First-principles data

r2SCAN gives ThRhIn (P-62m) a unit cell volume (Z = 3) of 203.3 Å³.
r2SCAN gives SrCdO2 (R-3m) a unit cell volume (hexagonal axes, Z = 3) of 240.7 Å³ and a volume per atom of 20.06 Å³.
SevenNet-0 (machine-learned potential) gives CdSnW2O8 (P2) a cell volume (Z = 1) of 168.5 Å³.
r²SCAN+rVV10 gives Cu3Hg(OH)6Cl2 (R-3m) a unit cell volume (hexagonal axes) of 607.5 Å³ and a number of atoms in the cell of 54.
r2SCAN gives Cr2InSi (P-1) a cell volume (48 atoms) of 760.3 Å³.
r²SCAN+U gives Na2Ni(SO4)2·4H2O (P21/c) a volume of the unit cell of 484.0 Å³ and a number of atoms in the cell of 50.
rVV10 gives WMoS3Se (Cm) a volume of the conventional unit cell of 231.1 Å³ and a number of formula units Z of 2.
r2SCAN gives Ga2PSb (P3m1) a volume of the conventional unit cell of 97.58 Å³ and a number of formula units Z of 1.